Computed values

With r²SCAN with HSE06 band edges, we obtain for molybdenum incorporated on the niobium sublattice (Mo_Nb) in Nb3KO8 [Cmcm, #63] (Wyckoff position 8f (0, 0.37, 0.06)) an emission width at 300 K (hole capture at charge 0) of 0.63 eV.
Calculations on Mn3MgBa8O12 [Pm, #6] with r²SCAN+U yield a shear modulus of 35 GPa and a Young's modulus of 91 GPa.
With r2SCAN, we obtain for Ta3NaN5 [Cmcm, #63] a wavelength (dip in reflectance) of 600 nm and a reflectance (dip in reflectance) of 19 %.
With r²SCAN+rVV10, we obtain for Rb2(SeH)I [P21/m] a density of 3.46 g/cm³, an energy above competing phases of 11 meV/atom and a cohesive energy of 2.81 eV/atom.
Calculations on Ca3Ni3PdO8 [R-3m] with r²SCAN+U (remark: without LO-TO splitting) yield a highest zone-center phonon of 538 cm⁻¹.
Calculations on W8Sn5O22 [P63/m, #176] with r2SCAN yield a volume of 13.8 Å³ per atom.
Calculations on La [P6/mmm] with r2SCAN yield a width of hyperbolic range of 0.00 eV and a mean interband ε2 from 800 to 2500 nm of 54.
With HSE06, we obtain for antimony interstitial migration in diamond-cubic C (net charge 0, unpaired electrons: 1) a migration barrier (in all three dimensions) of 5.82 eV.